crystal  symmetry  functional  electric field gradient V_zz at the Br site [10²¹ V/m²]  bromine quadrupole asymmetry parameter  nuclear quadrupole resonance frequency of ⁷⁹Br [MHz]  quadrupole coupling constant (QCC) of bromine-79 [MHz]
CaPdBr6  R-3  r2SCAN+rVV10  55.19  0.25  208.09  411.99